Calculated properties

compound & symmetry & functional & remark & result \\
\hline
Mn$_{2}$Sb$_{2}$Yb & P$\bar{3}$m1 & DFT (r2SCAN) & not the ground state & cell volume V 131.0 Å³; number of atoms in the cell 5 \\
CaSi$_{2}$ & I4$_{1}$/amd & DFT (PBE) & - & cell volume V 249.1 Å³; number of formula units Z 4 \\